We ran DFT-PBEsol on RbO3F [R3m] and found that its lowest optical phonon at the zone centre (negative if imaginary) is -162.2 cm⁻¹, its mean electronic relative permittivity is 2.612, its long-wavelength refractive index (mean over directions) is 1.616 and its birefringence (extraordinary less ordinary index) is -0.367.
We ran PET-OMat-S (machine-learned potential) on B2 TiRu [Pm-3m] (+3% biaxial strain in the (110) plane, other dimensions held) and found that its lowest optical phonon at the zone centre (negative if imaginary) is 173.6 cm⁻¹.
We ran MACE-MPA-0 (machine-learned potential) on CoMoSi4 [P4/mmm] and found that its lowest optical phonon at the zone centre (negative if imaginary) is 136.7 cm⁻¹.
When LiAuS [Fddd] is calculated with MACE-MPA-0 (machine-learned potential), the lowest optical phonon at the zone centre (negative if imaginary) is 22.57 cm⁻¹.
We ran DFT-PBEsol on ordered Sc0.5In0.5N [P3m1] and found that its lowest optical phonon at the zone centre (negative if imaginary) is 121.9 cm⁻¹, its mean electronic relative permittivity is 6.903 and its long-wavelength refractive index (mean over directions) is 2.627.
When ScAl2N3 [P3m1] is calculated with CHGNet 0.3.0+D3(BJ) (machine-learned potential), the lowest optical phonon at the zone centre (negative if imaginary) is 108.8 cm⁻¹.
We ran DFT-PBEsol on InAl2NAs2 [I-4m2] (ε_biax = -1% in the (001) plane) and found that its lowest optical phonon at the zone centre (negative if imaginary) is 52.15 cm⁻¹.
When NbTi3N4 [Cmmm] is calculated with MACE-MPA-0 (machine-learned potential), the lowest optical phonon at the zone centre (negative if imaginary) is 108.4 cm⁻¹.